Computed values

When Cmcm BaPd(010) on P3121 Te(10-10) is calculated with r²SCAN+rVV10, the shortest distance across the interface is 2.63 angstrom and the dipole-induced potential shift at the interface is -2.47 eV. When a (001) slab of Ca2NiRuO6 in C2/m (terminated by a half layer of Ni over O) is calculated with r²SCAN, the directionally averaged tensile surface stress is -1.0 N/m. We ran r²SCAN on Ca3UO6 in R-3 and found that its mean atoms-in-molecules (AIM) basin volume for Ca is 12.4 Å³, its mean atoms-in-molecules (AIM) basin volume for U is 14.3 Å³ and its mean atoms-in-molecules (AIM) basin volume for O is 16.8 Å³. We ran r²SCAN on Nb4Rh5Ir in P-1 and found that its absorption cross section per particle volume (C_abs/V) for a small sphere immersed in water, 400 to 700 nm is 8.8 μm²/μm³ and its absorption cross section per particle volume (C_abs/V) for a small sphere immersed in water, 700 to 1350 nm is 3.3 μm²/μm³. We ran r²SCAN on HfNi4Cu in F-43m and found that its closest Ni–Ni contact distance is 2.33 angstrom, its nearest-neighbour bond length d(Hf–Ni) is 2.75 angstrom and its nearest-neighbour bond length d(Ni–Cu) is 2.75 angstrom. We ran r²SCAN on Cr3MnB4 in Pmm2 and found that its elastic constant C11 is 554 GPa, its elastic constant C12 is 143 GPa, its elastic constant C13 is 122 GPa, its elastic constant C22 is 493 GPa, its elastic constant C23 is 139 GPa and its elastic constant C33 is 581 GPa. When Sn3Mg2Se2Te3 in Immm (biaxial ε_∥ = -0.75%, (001) plane) is calculated with HSE, the longest Te–neighbour distance in the first coordination sphere is 3.177 angstrom and the out-of-plane strain ε_⊥ for the (001) orientation is 0.477 %. We ran HSE on Bi3SeBr7 in P3m1 and found that its calculated band gap is 2.9 eV. We ran r²SCAN on non-crystalline Ge29Si14Te57 (remark: a learned potential made the glass) and found that its static dielectric constant ε_0 is 19.9. We ran r²SCAN on YFe2S3 in P-3m1 (remark: not the ground state) and found that its net magnetization is 1.2 μB/atom. When SiC (P63mc) is measured, the hole mass is 1 m_e (4H, 300 K). We ran MS2 on 4H-SiC in P63mc and found that its directionally averaged hole effective mass (harmonic mean) is 0.619 m_0. We ran r²SCAN+U+rVV10 on NiSnCl6 in P-31c and found that its area-normalized exfoliation energy is 12.2 meV Å⁻².